Calculations on CsPbHgBr3 (C2/m) with r2SCAN+rVV10 yield a conventional cell volume (24 atoms) of 863.5 Å³.

With PBE, we obtain for Sn$_{2}$NiAg (P$\bar{3}$m1, #164) a volume of the conventional unit cell (Z = 1) of 81.79 Å³.

Calculations on MgCs$_{2}$H$_{4}$ (I4/mmm, #139) with SevenNet-0 (machine-learned potential) yield a conventional cell volume of 285.0 Å³ and a number of atoms in the cell of 14.

Calculations on PtAl5 (P-3m1) with r²SCAN yield a unit cell volume of 94.22 Å³ and a number of formula units Z of 1.

With r²SCAN, we obtain for Na5BaBi2 (I41/amd) a conventional cell volume of 983.7 Å³ and a number of formula units Z of 4.

Calculations on GaLiCs$_{2}$Br$_{6}$ (P4/mmm, #123) with PBE yield a unit cell volume of 338.2 Å³ and a number of atoms in the cell of 10.

Calculations on Cs2CdSn3Se8 (P212121) with LDA yield a unit cell volume (Z = 4) of 1720 Å³ and a volume per atom of 30.72 Å³.

Calculations on PbAu$_{2}$Ca$_{2}$ (P4/mbm, #127) with PBEsol yield a unit-cell volume (Z = 2) of 242.8 Å³.

With SevenNet-0 (machine-learned potential), we obtain for CoMnB$_{2}$ (Pmc2$_{1}$, #26) a unit cell volume of 63.68 Å³ and a number of atoms in the cell of 8.

Calculations on Zn4InGaMg2 (P-1) with HISS yield a conventional cell volume of 145.7 Å³ and a number of formula units Z of 1.

With r²SCAN, we obtain for Sc$_{4}$GaN$_{5}$ (I$\bar{4}$, #82) a cell volume V of 276.3 Å³ and a number of formula units Z of 2.

With MACE-MPA-0 (a learned potential that was trained on PBE), at its own relaxed structure and not DFT's, we obtain for orthorhombic barium diiodide (Pnma, #62) a conventional cell volume of 532.0 Å³, a number of formula units Z of 4 and a volume per atom of 44.33 Å³.

With HSE06, we obtain for CoMn$_{2}$Ge (P4/mmm, #123) (remark: doubtful: it relaxed to a cell whose proportions differ from the given one's by over 8%) a unit cell volume of 59.66 Å³ and a number of formula units Z of 1.

With r2SCAN+U, we obtain for AuNiCuO$_{4}$ (Imma, #74) a unit cell volume of 311.9 Å³ and a number of formula units Z of 4.

Calculations on VMnLiO$_{5}$ (C2, #5) with r2SCAN+U yield a unit-cell volume of 388.2 Å³ and a number of formula units Z of 4.

With PBEsol, we obtain for Fe3GeC (Pm-3m) a conventional cell volume (Z = 1) of 50.40 Å³.